Ba₂OTe (P4/nmm, No. 129) / HSE06 / valence band complexity factor Nv*K* from HSE06: 2.3 / smallest principal hole effective mass (HSE06): 0.70 m0 / HSE06 hole effective mass along the heaviest direction: 1.24 m0 / HSE06 minimum direct VB1–VB2 splitting near the VBM: 0.01 eV / assured hole Fermi surface complexity factor (HSE06): 2.3 / assured hole density-of-states effective mass (HSE06): 1.41 m0
La13Ag2 (P-1) / r²SCAN / lanthanum 5d occupation number per atom: 2.3 / occupied La 5d band centre relative to EF: -0.95 eV / lanthanum 4f occupation number per atom: 0.1 / occupied La 4f band centre relative to EF: -0.65 eV / silver 4d occupation number per atom: 9.7 / occupied Ag 4d band centre relative to EF: -5.01 eV
Ca2LaNbO6 (Pc) / r²SCAN / mean onsite force constant of the calcium atoms: 139 N/m / mean onsite force constant of the lanthanum atoms: 190 N/m / mean onsite force constant of the niobium atoms: 441 N/m / mean onsite force constant of the oxygen atoms: 167 N/m
UPH (P6̄m2, No. 187) / r²SCAN / DOS at EF with SOC: 0.19 per eV per atom
BaCuCrF₇ (Cc, No. 9) / r²SCAN+U / effective mass of holes in the c direction: 4.2 m0
K₃La₂CeSe₆ (C2/m, No. 12) / r²SCAN+rVV10 / energy above hull (E_hull): 0.0 meV per atom / cohesive energy Ec: 4.72 eV atom⁻¹ / calculated density: 4.42 g cm⁻³
Zr₆CoIn₂ (P6̄2m, No. 189), neutral Zr vacancy defect, Wyckoff 3f, x = 0.39, y = 0, z = 0, zirconium-rich growth conditions / r²SCAN / unrelaxed defect formation energy: 2.64 eV / Δμ_tot: -0.7 Bohr magnetons
Zr₂VAu (P4/mmm, No. 123) / r²SCAN / V quadrupolar coupling constant CQ (absolute value): 4.41 MHz / highest-frequency V NQR line: 0.944 MHz
Cs₂MgCl₄ (Pnma, No. 62) / r²SCAN+rVV10 / energy above hull (E_hull): 30 meV per atom / cohesive energy Ec: 3.55 eV atom⁻¹ / calculated density: 3.08 g cm⁻³
Ba₃GeO₅ (R3m, No. 160) / r²SCAN / percent a-axis strain at 1% volumetric strain: 0.30 / percentage lattice strain Δc/c at 1% volume dilatation: 0.41
Y₂Pd₅Ga₄ (Fmmm, No. 69) / r²SCAN / hyperbolic bandwidth: 0.00 eV / mean ε2 over 800–2500 nm (interband only, no Drude term): 40
BaPbHgO₂Br₂ (Cm, No. 8), (010)-oriented surface, 10.3 Å thick layer / HSE06 / surface EA: 2.0 eV
InP (111)A/hexagonal CdS (0001)B, lattice match 2 / r²SCAN+rVV10 / work of separation W_sep: 1.90 J m-2 / minimum distance across the interface d_min: 2.46 angstrom / interface dipole: -0.894 eV
LiSrAl₃N₄ (P1̄, No. 2), conduction electrons / r²SCAN + spin-orbit coupling / Seebeck coefficient S at T = 600 K and doping concentration 1e+18 cm⁻³: -606 μV K⁻¹ / Seebeck coefficient S at T = 600 K and doping concentration 1e+19 cm⁻³: -411 μV K⁻¹ / Seebeck coefficient S at T = 600 K and doping concentration 1e+20 cm⁻³: -237 μV K⁻¹ / Seebeck coefficient S at T = 600 K and doping concentration 1e+21 cm⁻³: -90 μV K⁻¹
Th₂S₅ (Pbcn, No. 60), F substitutional on S, 4c site (0, 0.75, 0.25), most favorable growth conditions for this defect / r²SCAN with HSE06 band edges (remark: further charges may be stable) / formation energy with the Fermi level at midgap: 1.56 eV
Sr₂CoReO₆ (P2₁/c, No. 14) / r²SCAN+U / stiffness coefficient c11: 231 GPa / stiffness coefficient c12: 102 GPa / stiffness coefficient c13: 125 GPa / stiffness coefficient c22: 220 GPa / stiffness coefficient c23: 112 GPa / stiffness coefficient c33: 203 GPa